Calculations on NbSe2IBr (No. 8) with r²SCAN+rVV10 yield a density-of-states mass of the electrons of 3.61 mₑ, an electron mass in the lightest direction of 0.66 mₑ, an electron mass in the heaviest direction of 3.39 mₑ, an electrons' distance to the next band at their edge of 0.71 eV, a density-of-states mass of the holes of 2.92 mₑ and a hole mass in the lightest direction of 1.26 mₑ.
With r²SCAN+rVV10, we obtain for K2AuBi (Cmcm) a density-of-states mass of the electrons of 0.47 mₑ, an electron mass in the lightest direction of 0.18 mₑ, an electron mass in the heaviest direction of 0.89 mₑ, an electrons' distance to the next band at their edge of 0.22 eV, a density-of-states mass of the holes of 1.45 mₑ and a hole mass in the lightest direction of 1.15 mₑ.
With r²SCAN+D4, we obtain for LuSeI (Pmmn) a density-of-states mass of the electrons of 0.81 mₑ, an electrons' least distance to the next band, among the states near their edge of 0.53 eV, an electron mass in the lightest direction of 0.30 mₑ, an electron mass in the heaviest direction of 1.53 mₑ, an electrons' distance to the next band at their edge of 0.66 eV and a density-of-states mass of the holes of 0.76 mₑ.
With r2SCAN meta-GGA, we obtain for cubic perovskite BaTiO3 a density-of-states mass of the electrons of 2.60 mₑ, an electron mass in the lightest direction of 0.73 mₑ, an electron mass in the heaviest direction of 0.73 mₑ, an electrons' distance to the next band at their edge of 0.00 eV, a density-of-states mass of the holes of 6.69 mₑ and a hole mass in the lightest direction of 1.96 mₑ. Experiment gives BaTiO3 (P4mm) an electron mass of 6.5 m_e (n-type).
With r²SCAN+rVV10, we obtain for AgReO4 (No. 88) a density-of-states mass of the electrons of 1.91 mₑ, an electron mass in the lightest direction of 1.05 mₑ, an electron mass in the heaviest direction of 1.95 mₑ, an electrons' distance to the next band at their edge of 0.62 eV, a density-of-states mass of the holes of 11.90 mₑ and a hole mass in the lightest direction of 2.23 mₑ.
With r2SCAN meta-GGA, we obtain for Sr2GeO4 (No. 70) a density-of-states mass of the electrons of 0.41 mₑ, an electron mass in the lightest direction of 0.38 mₑ, an electron mass in the heaviest direction of 0.46 mₑ, an electrons' distance to the next band at their edge of 1.55 eV, a density-of-states mass of the holes of 6.14 mₑ and a hole mass in the lightest direction of 2.82 mₑ.
Calculations on Tl3AsO4 (No. 173) with r2SCAN meta-GGA yield a density-of-states mass of the electrons of 0.40 mₑ, an electron mass in the lightest direction of 0.38 mₑ, an electron mass in the heaviest direction of 0.48 mₑ, an electrons' distance to the next band at their edge of 0.95 eV, a density-of-states mass of the holes of 4.95 mₑ and a hole mass in the lightest direction of 1.24 mₑ.
Calculations on CaZn2P2 (P-3m1) with r2SCAN meta-GGA yield a density-of-states mass of the electrons of 1.23 mₑ, an electron mass in the lightest direction of 0.25 mₑ, an electron mass in the heaviest direction of 1.40 mₑ, an electrons' distance to the next band at their edge of 2.13 eV, a density-of-states mass of the holes of 0.70 mₑ and a hole mass in the lightest direction of 0.31 mₑ.
Calculations on Li2ZrN2 (No. 164) with r2SCAN meta-GGA yield a density-of-states mass of the electrons of 2.79 mₑ, an electron mass in the lightest direction of 0.58 mₑ, an electron mass in the heaviest direction of 5.10 mₑ, an electrons' distance to the next band at their edge of 3.15 eV, a density-of-states mass of the holes of 1.41 mₑ and a hole mass in the lightest direction of 0.44 mₑ.
Calculations on beta-TeO3 with r²SCAN+rVV10 yield a density-of-states mass of the electrons of 0.51 mₑ, an electron mass in the lightest direction of 0.44 mₑ, an electron mass in the heaviest direction of 0.58 mₑ, a density-of-states mass of the holes of 10.18 mₑ, a hole mass in the lightest direction of 2.73 mₑ and a hole mass in the heaviest direction of 3.57 mₑ.
With r2SCAN meta-GGA, we obtain for CsTe2O6 (No. 166) a density-of-states mass of the electrons of 0.38 mₑ, an electron mass in the lightest direction of 0.13 mₑ, an electron mass in the heaviest direction of 0.71 mₑ, an electrons' distance to the next band at their edge of 2.08 eV, a density-of-states mass of the holes of 4.60 mₑ and a hole mass in the lightest direction of 0.28 mₑ.
Calculations on MgIn2Se4 (No. 74) with r²SCAN+rVV10 yield a density-of-states mass of the electrons of 0.08 mₑ, an electron mass in the lightest direction of 0.08 mₑ, an electron mass in the heaviest direction of 0.10 mₑ, an electrons' distance to the next band at their edge of 0.57 eV, a density-of-states mass of the holes of 7.00 mₑ and a hole mass in the lightest direction of 0.96 mₑ.
Calculations on ordered NbS2I0.5Br1.5 (No. 8) with r²SCAN+rVV10 yield a density-of-states mass of the electrons of 2.50 mₑ, an electron mass in the lightest direction of 0.95 mₑ, an electron mass in the heaviest direction of 4.69 mₑ, an electrons' distance to the next band at their edge of 0.40 eV, a density-of-states mass of the holes of 3.60 mₑ and a hole mass in the lightest direction of 0.30 mₑ.
With r2SCAN meta-GGA, we obtain for NaMnAs (No. 129) a density-of-states mass of the electrons of 2.60 mₑ, an electron mass in the lightest direction of 1.27 mₑ, an electron mass in the heaviest direction of 1.60 mₑ, an electrons' distance to the next band at their edge of 0.00 eV, a density-of-states mass of the holes of 2.58 mₑ and a hole mass in the lightest direction of 0.47 mₑ.
Calculations on ordered Na0.5Li0.5BaBi (No. 187) with r²SCAN+rVV10 yield a density-of-states mass of the electrons of 0.95 mₑ, an electron mass in the lightest direction of 0.28 mₑ, an electron mass in the heaviest direction of 0.61 mₑ, an electrons' distance to the next band at their edge of 1.06 eV, a density-of-states mass of the holes of 0.26 mₑ and a hole mass in the lightest direction of 0.09 mₑ.
Calculations on ThTeSeI2 (No. 12) with r2SCAN meta-GGA yield a density-of-states mass of the electrons of 2.32 mₑ, an electron mass in the lightest direction of 0.33 mₑ, an electron mass in the heaviest direction of 3.51 mₑ, an electrons' distance to the next band at their edge of 0.63 eV, a density-of-states mass of the holes in r2SCAN of 5.64 mₑ and a hole mass in the lightest direction of 1.99 mₑ.